First-principles data

With r²SCAN+rVV10, we obtain for NaLiS in P-62m a volume of the conventional unit cell of 152.7 Å³ and a number of atoms in the cell of 9.
With AM05, we obtain for Li2LaSi2 in P4/mmm a unit cell volume (5 atoms) of 98.88 Å³.
Calculations on FePt2 in P63/mmc with SevenNet-l3i5 (machine-learned potential) yield a conventional cell volume of 86.98 Å³ and a number of atoms in the cell of 6.
Calculations on Ca1 Cu2 Sn2 in P4/nmm with r2SCAN yield a volume of the conventional unit cell (Z = 2) of 209.6 Å³.
With PBEsol, we obtain for Ge2 Ni2 P1 in P21/m a cell volume of 142.9 Å³, a number of atoms in the cell of 10 and a volume per atom of 14.29 Å³.
With r²SCAN+rVV10, we obtain for Ba2 Ge3 Ir3 in P63/mcm a unit cell volume of 413.9 Å³, a number of formula units Z of 2 and a volume per atom of 25.87 Å³.
With PBEsol, we obtain for GeO2 (germanium dioxide) in C2221 a unit cell volume (Z = 8) of 392.6 Å³.
With r2SCAN, we obtain for O5 Sb1 Ta1 in P4/n a volume of the conventional unit cell of 187.3 Å³ and a number of atoms in the cell of 14.
With rev-vdW-DF2, we obtain for ReTe2 (rhenium ditelluride) in Pa-3 a unit-cell volume of 279.4 Å³, a number of atoms in the cell of 12 and a volume per atom of 23.28 Å³.
With r²SCAN+rVV10, we obtain for SrInAs in P3m1 a unit cell volume of 88.89 Å³, a number of atoms in the cell of 3 and a volume per atom of 29.63 Å³.
Calculations on orthorhombic sodium tetrafluoroborate with HSE06 yield a volume of the unit cell (24 atoms) of 295.1 Å³ and a volume per atom of 12.30 Å³.
Calculations on As1 Bi3 Y4 in Cmmm with r2SCAN yield a volume of the unit cell (16 atoms) of 476.6 Å³.
Calculations on AuAgPd2In in Cm with r2SCAN yield a volume of the unit cell of 173.6 Å³ and a number of formula units Z of 2.
With r2SCAN, we obtain for Ba2 Se4 Si1 in P21/m a cell volume V of 431.9 Å³ and a number of atoms in the cell of 14.
With PET-OMat-S (machine-learned potential), we obtain for Cd3CoS4 in Amm2 a unit cell volume of 384.3 Å³ and a number of formula units Z of 2.
With LDA, we obtain for Pd5Sn in Cmmm a unit cell volume of 178.5 Å³ and a number of atoms in the cell of 12.
With HSE06, we obtain for Ba2 Ca1 Sn1 Te4 in Ama2 a unit cell volume (32 atoms) of 1244 Å³ and a volume per atom of 38.87 Å³.
With r2SCAN, we obtain for Cu2RhSe2S in C2/m a cell volume of 439.4 Å³ and a number of atoms in the cell of 24.
Calculations on C3 Si1 in P-4m2 with PET-OMAD-S (machine-learned potential) yield a unit cell volume of 31.70 Å³ and a number of formula units Z of 1.
With HSE06, we obtain for Al1 Ga2 O6 Sc1 in C2/m a cell volume V of 202.2 Å³ and a number of formula units Z of 2.
With WC, we obtain for Br4 I1 In5 in C2/m a volume of the unit cell of 703.8 Å³ and a number of formula units Z of 2.
With HSE06, we obtain for BaSrAg2As2 in P-3m1 a cell volume V (6 atoms) of 158.8 Å³.
Calculations on InGaSe2 in P-6m2 with PET-OMAD-S+D3(BJ) (machine-learned potential) yield a unit cell volume of 201.2 Å³, a number of formula units Z of 2 and a volume per atom of 25.15 Å³.
Calculations on S1 Se2 Y2 in C2/m with AM05 yield a unit cell volume (20 atoms) of 539.9 Å³ and a volume per atom of 26.99 Å³.